crystal  space group  theory  result
tetragonal CsAs4F13  I-4, no. 82  DFT-r2SCAN  ordinary refractive index 1.501; index of refraction for c-polarized light 1.520
orthorhombic Sr2ZnSbAs  Cmc21, no. 36  r²SCAN and r²SCAN+rVV10  refractive index for polarisation parallel to the a-axis 3.197; refractive index for polarisation parallel to the b-axis 2.882; index of refraction for c-polarized light 2.945